DFT results

* Ir$_{2}$TiSn in Fm$\bar{3}$m: r2SCAN unit cell volume 257.8 Å³, number of atoms in the cell 16
* TiMnPt$_{2}$ in I4/mmm: HSE06 unit cell volume (8 atoms) 121.1 Å³
* zinc-blende ZnS in F$\bar{4}$3m: PBE unit cell volume (8 atoms) 161.4 Å³, volume per atom 20.18 Å³
* D022 HfGa$_{3}$ in I4/mmm: r2SCAN unit cell volume (8 atoms) 134.3 Å³
* Ti$_{8}$Zn in I4/mmm: r2SCAN unit cell volume 303.5 Å³, number of atoms in the cell 18
* SbB$_{4}$As$_{3}$O$_{16}$ in I$\bar{4}$: r²SCAN0 unit cell volume 563.0 Å³, number of atoms in the cell 48
* calcite-type AlBO$_{3}$: LDA unit cell volume (hexagonal axes, 30 atoms) 232.3 Å³
* CaMnSi in P4/nmm: PBEsol unit cell volume (6 atoms) 114.6 Å³
* Zr6CoSe2 in P-62m: PBEsol unit cell volume (9 atoms) 168.5 Å³, volume per atom 18.72 Å³
* SiO$_{2}$ in C222$_{1}$: non-SCC DFTB (tight binding) unit cell volume (24 atoms) 333.7 Å³
* LaPtTaO$_{6}$ in P312: r2SCAN unit cell volume 125.4 Å³, number of atoms in the cell 9
* AgZn$_{2}$O(BO$_{3}$) in P2$_{1}$/c: r²SCAN+rVV10 unit cell volume (Z = 4) 434.9 Å³, volume per atom 13.59 Å³
* In$_{4}$PAs$_{3}$ in Pmn2$_{1}$: HSE06 unit cell volume 444.0 Å³, number of formula units Z 2
* Ba$_{4}$AgAu$_{3}$ in Pm: r2SCAN unit cell volume (8 atoms) 272.6 Å³
* PbZnBr$_{2}$I$_{2}$ in C2/m: r²SCAN+rVV10 unit cell volume (12 atoms) 400.9 Å³, volume per atom 33.40 Å³
* Gd$_{5}$Sn$_{3}$ in P6$_{3}$/mcm: r2SCAN unit cell volume 475.4 Å³, number of atoms in the cell 16